formula; symmetry; functional; result
KBaPO₄; Pnma, no. 62; r²SCAN; "phonon free energy F_ph(50 K) 71 meV per atom; phonon free energy F_ph(100 K) 69 meV per atom; phonon free energy F_ph(200 K) 55 meV per atom; phonon free energy F_ph(298 K) 34 meV per atom; phonon free energy F_ph(600 K) -65 meV per atom; phonon free energy F_ph(1000 K) -250 meV per atom"
CaBe2Ge2-type CeNi₂As₂; -; r²SCAN; "phonon free energy F_ph(50 K) 28 meV per atom; phonon free energy F_ph(100 K) 24 meV per atom; phonon free energy F_ph(200 K) 4 meV per atom; phonon free energy F_ph(298 K) -27 meV per atom; phonon free energy F_ph(600 K) -167 meV per atom; phonon free energy F_ph(1000 K) -411 meV per atom"
alpha-RbN3; I4/mcm; r²SCAN; "phonon free energy F_ph(50 K) 87 meV per atom; phonon free energy F_ph(100 K) 83 meV per atom; phonon free energy F_ph(200 K) 64 meV per atom; phonon free energy F_ph(298 K) 38 meV per atom; phonon free energy F_ph(600 K) -78 meV per atom; phonon free energy F_ph(1000 K) -283 meV per atom"
PrCrO₃; Pnma, no. 62; r²SCAN+U; "phonon free energy F_ph(50 K) 65 meV per atom; phonon free energy F_ph(100 K) 64 meV per atom; phonon free energy F_ph(200 K) 55 meV per atom; phonon free energy F_ph(298 K) 39 meV per atom; phonon free energy F_ph(600 K) -46 meV per atom; phonon free energy F_ph(1000 K) -215 meV per atom"
Ti₃NbC₄; Cmmm, no. 65; r²SCAN; "phonon free energy F_ph(50 K) 80 meV per atom; phonon free energy F_ph(100 K) 79 meV per atom; phonon free energy F_ph(200 K) 74 meV per atom; phonon free energy F_ph(298 K) 63 meV per atom; phonon free energy F_ph(1000 K) -146 meV per atom"
LiBaH3; Pm-3m; r²SCAN; "phonon free energy F_ph(50 K) 103 meV per atom; phonon free energy F_ph(100 K) 102 meV per atom; phonon free energy F_ph(200 K) 94 meV per atom; phonon free energy F_ph(298 K) 82 meV per atom; phonon free energy F_ph(600 K) 16 meV per atom; phonon free energy F_ph(1000 K) -121 meV per atom"
Fe₂Ge₃O₈; C2/m, no. 12; r²SCAN+U; "phonon free energy F_ph(50 K) 75 meV per atom; phonon free energy F_ph(100 K) 74 meV per atom; phonon free energy F_ph(200 K) 67 meV per atom; phonon free energy F_ph(298 K) 54 meV per atom; phonon free energy F_ph(600 K) -21 meV per atom; phonon free energy F_ph(1000 K) -175 meV per atom"
BiAuO₃; Pbcm, no. 57; r²SCAN; "phonon free energy F_ph(50 K) 53 meV per atom; phonon free energy F_ph(100 K) 50 meV per atom; phonon free energy F_ph(200 K) 35 meV per atom; phonon free energy F_ph(298 K) 11 meV per atom; phonon free energy F_ph(600 K) -99 meV per atom; phonon free energy F_ph(1000 K) -302 meV per atom"
ordered CdSe₀.₈S₀.₂; P3m1, no. 156; r²SCAN+rVV10; "phonon free energy F_ph(50 K) 23 meV per atom; phonon free energy F_ph(100 K) 16 meV per atom; phonon free energy F_ph(200 K) -11 meV per atom; phonon free energy F_ph(298 K) -50 meV per atom; phonon free energy F_ph(600 K) -212 meV per atom; phonon free energy F_ph(1000 K) -486 meV per atom"
ordered SnSe₁.₅S₀.₅; Pm, no. 6; r²SCAN+rVV10; "phonon free energy F_ph(50 K) 28 meV per atom; phonon free energy F_ph(100 K) 23 meV per atom; phonon free energy F_ph(200 K) 2 meV per atom; phonon free energy F_ph(298 K) -30 meV per atom; phonon free energy F_ph(600 K) -173 meV per atom; phonon free energy F_ph(1000 K) -421 meV per atom"
Pd₂Te₃; P3̄m1, no. 164; r²SCAN+rVV10; "phonon free energy F_ph(50 K) 20 meV per atom; phonon free energy F_ph(100 K) 13 meV per atom; phonon free energy F_ph(200 K) -14 meV per atom; phonon free energy F_ph(298 K) -53 meV per atom; phonon free energy F_ph(600 K) -217 meV per atom; phonon free energy F_ph(1000 K) -495 meV per atom"
β-Y(BH₄)₃; -; r²SCAN; "phonon free energy F_ph(50 K) 210 meV per atom; phonon free energy F_ph(100 K) 209 meV per atom; phonon free energy F_ph(200 K) 205 meV per atom; phonon free energy F_ph(298 K) 198 meV per atom; phonon free energy F_ph(600 K) 156 meV per atom; phonon free energy F_ph(1000 K) 66 meV per atom"